With PBEsol, we obtain for the (100) surface of Sr2Pt2Al3 (space group C2/m) (9.7 Å film) a density of states within about 0.2 eV of the Fermi level of 0.570 states/eV per atom.

With r2SCAN, we obtain for the 151Eu Mössbauer spectrum of monoclinic KEu(SO4)2·H2O (space group P21/c, no. 14) an isomer shift against EuF3 (Eu) of 0.4 mm/s.